Calculated properties

compound & symmetry & functional & remark & result \\
\hline
orthorhombic Ti$_{3}$Ru$_{4}$Al & Pmmm, no. 47 & DFT-PBEsol & - & unit cell volume (8 atoms) 111.1 Å³ \\
Zr3Co4Zn & R-3m & r²SCAN+rVV10 & - & volume of the conventional unit cell (hexagonal axes, 24 atoms) 358.8 Å³ \\
rhombohedral Ba$_{4}$CrW$_{2}$O$_{12}$ & R$\bar{3}$m, no. 166 & PBE+U & - & volume of the conventional unit cell (hexagonal axes, 57 atoms) 804.3 Å³ \\
trigonal LaCuZnAs$_{2}$ & P3m1, no. 156 & r²SCAN+rVV10 & - & unit cell volume (Z = 1) 104.4 Å³ \\
WZr3C4 & Amm2 & DFT (r2SCAN) & - & volume of the unit cell (Z = 2) 246.9 Å³ \\
rhombohedral ordered In$_{0.2}$Ga$_{0.8}$As & R3m, no. 160 & DFT-PBEsol & - & cell volume V (hexagonal axes) 712.4 Å³; number of atoms in the cell 30; volume per atom 23.75 Å³ \\
cubic Tl$_{2}$ReCl$_{6}$ & Fm$\bar{3}$m, no. 225 & DFT-PBEsol & not the ground state & conventional cell volume (36 atoms) 923.2 Å³; volume per atom 25.64 Å³ \\
monoclinic Ni$_{4}$CuAgAl$_{6}$ & C2/m, no. 12 & DFT (r2SCAN) & - & cell volume V (Z = 2) 302.8 Å³ \\
orthorhombic SnSi$_{2}$Ge$_{3}$ & Imm2, no. 44 & DFT-PBE & - & unit-cell volume (Z = 2) 292.2 Å³; volume per atom 24.35 Å³ \\
MgHf2O5 & Cmcm & MACE-MPA-0 (machine-learned potential) & - & volume of the unit cell (32 atoms) 434.2 Å³ \\
orthorhombic Nb$_{2}$Ru$_{2}$CN & Imma, no. 74 & GAM & - & cell volume (24 atoms) 290.9 Å³; volume per atom 12.12 Å³ \\
Fe2Si & P-3m1 & CHGNet 0.3.0 (machine-learned potential) & - & cell volume (6 atoms) 64.94 Å³ \\
YOsC & P42/mmc & DFT-PBE & - & volume of the unit cell (6 atoms) 99.54 Å³ \\
orthorhombic LiGaSe$_{2}$ & - & rVV10 & - & unit cell volume (16 atoms) 386.1 Å³ \\
orthorhombic ordered InP$_{0.6}$As$_{0.4}$ & Imm2, no. 44 & PET-OMat-S (machine-learned potential) & - & cell volume V 553.6 Å³; number of atoms in the cell 20 \\
tetragonal AgScSe$_{2}$ & I$\bar{4}$2d, no. 122 & AM05 & - & unit cell volume 431.0 Å³; number of formula units Z 4 \\